Simulation summary

Mg2B2O5 (#2), temp. 600 K; r2SCAN; lattice thermal conductivity (a) 5.9 W/(m K); lattice thermal conductivity (b) 5.4 W/(m K); lattice thermal conductivity (c) 5.2 W/(m K)
MgPdGa5 (P4/mmm); r2SCAN; mean interband ε2 from 800 to 2500 nm 63
C26H18N6O12 (#2); r2SCAN+rVV10; electrons per atom (filled shells, C 2p) 2.6; band centre from the valence band top (filled shells, C 2p) -4.87 eV; electrons per atom (filled shells, H 1s) 0.6; band centre from the valence band top (filled shells, H 1s) -5.95 eV; electrons per atom (filled shells, O 2p) 4.5; band centre from the valence band top (filled shells, O 2p) -3.09 eV
In2YSi2 (#139); PET-MAD-S 1.6 (machine-learned potential); lowest optical phonon at the zone centre (negative if imaginary) -37.83 cm⁻¹
Ag2Au (#139); HSE06 (remark: without LO-TO splitting); highest zone-center phonon 143 cm⁻¹
Rb2MnIr3O12 (#166); r2SCAN; magnetic moment 0.14 μB per atom
Ga4AlN2As3 (R3m), at 10 GPa; LDA; density of states within about 0.2 eV of the Fermi level 0.076 states/eV per atom
CaSc2O4 (#63), gadolinium on the calcium site (Gd_Ca); HSE06 (remark: further charges may be stable; 4f levels left out); transition level above valence band (+1/0) 4.46 eV; transition level below conduction band (+1/0) 0.03 eV